Task: estimate the DFT-r2SCAN result for Sc5Ir4Al in #123.
Answer: net spin moment 0.0 Bohr magnetons per atom

Q: What does DFT-r2SCAN give for BaBe2Si2O7 in #31?
A: The C44 is 65.0 GPa, the C55 is 71.0 GPa and the C66 is 66.7 GPa.